First-principles data

With r²SCAN+D3(BJ), we obtain for NaAgO2 in #15 a conventional cell volume of 229.9 Å³ and a number of formula units Z of 4.
With r²SCAN+rVV10, we obtain for Hg3Cl2 in Pa-3 a conventional cell volume of 681.6 Å³, a number of atoms in the cell of 20 and a volume per atom of 34.08 Å³.
With PET-OMat-S (machine-learned potential), we obtain for Li6NBr3 in #225 a conventional cell volume of 729.4 Å³ and a number of atoms in the cell of 40.
With PBEsol, we obtain for YSH in #194 a conventional cell volume of 87.49 Å³, a number of formula units Z of 2 and a volume per atom of 14.58 Å³.
Calculations on CePtSi2 in Cmcm with MACE-MPA-0 (machine-learned potential) yield a conventional cell volume of 303.6 Å³, a number of atoms in the cell of 16 and a volume per atom of 18.98 Å³.
Calculations on VIr5 in #65 with r2SCAN yield a conventional cell volume (Z = 2) of 167.4 Å³.
With r²SCAN0, we obtain for RbLiCl2 in #63 a conventional cell volume of 426.2 Å³, a number of formula units Z of 4 and a volume per atom of 26.64 Å³.
With WC, we obtain for ordered PbS0.5Se0.5 in #156 (remark: doubtful) a conventional cell volume of 111.8 Å³ and a number of atoms in the cell of 4.
Calculations on TlInF2 in #74 with vdW-DF-cx yield a conventional cell volume (16 atoms) of 331.2 Å³.
With PBE, we obtain for InScO3 in #167 a conventional cell volume (hexagonal axes) of 382.2 Å³ and a number of formula units Z of 6.
With r2SCAN, we obtain for AgAuGa2Se4 in #5 a conventional cell volume (Z = 2) of 394.7 Å³ and a volume per atom of 24.67 Å³.
With PBEsol, we obtain for RhPb2 in #140 a conventional cell volume (Z = 4) of 259.5 Å³.
With PET-OMat-S (machine-learned potential), we obtain for Y2MnAsO8 in #119 a conventional cell volume (24 atoms) of 323.5 Å³.
With r2SCAN, we obtain for CaRh6SiSb3 in #187 a conventional cell volume (Z = 1) of 187.7 Å³ and a volume per atom of 17.06 Å³.
Calculations on HfZr2Ru3Fe3Si3 in #44 with r2SCAN yield a conventional cell volume (24 atoms) of 330.8 Å³ and a volume per atom of 13.78 Å³.
With PBE, we obtain for wurtzite InP in P63mc a conventional cell volume (Z = 2) of 105.3 Å³ and a volume per atom of 26.32 Å³.
Calculations on La2(Te2O4)(SO4)2 in #2 with r²SCAN+rVV10 yield a conventional cell volume of 263.2 Å³ and a number of atoms in the cell of 18.
Calculations on Ca2V2O7 in P-1 with r2SCAN yield a conventional cell volume (44 atoms) of 577.7 Å³.
Calculations on TiGeO4 in #65 with r2SCAN yield a conventional cell volume (12 atoms) of 119.1 Å³.
Calculations on Na7AgSi4O12 in P1 with r2SCAN yield a conventional cell volume (Z = 1) of 308.6 Å³.
Calculations on magnesium selenide in #186 with LDA yield a conventional cell volume of 508.3 Å³ and a number of atoms in the cell of 20.
With revTPSS, we obtain for WAg in #51 a conventional cell volume of 63.43 Å³ and a number of formula units Z of 2.
With r2SCAN, we obtain for CsAu2As in #63 a conventional cell volume of 535.4 Å³, a number of atoms in the cell of 16 and a volume per atom of 33.46 Å³.
With vdW-DF2, we obtain for PtS in P42/mmc a conventional cell volume (4 atoms) of 83.04 Å³.